GGA-PBEsol predicts that a (100)-oriented ScAgSe$_2$ surface [P2$_1$2$_1$2$_1$] (6.0 Å film) has a calculated direct band gap of 1.012 eV.